Calculated properties

* Mg5 N4 Zn1 in Pmmn, conduction-band electrons: r2SCAN + SOC Seebeck coefficient at 600 K and a carrier concentration of 1e+18 cm⁻³ -371 uV/K, Seebeck coefficient at 600 K and a carrier concentration of 1e+19 cm⁻³ -185 uV/K, Seebeck coefficient at 600 K and a carrier concentration of 1e+20 cm⁻³ -59 uV/K
* As1 Cr1 Zr1 in Pnma, in the unit cell of ZrCrP: HSE06 hybrid DFT calculated energy gap 0.00 eV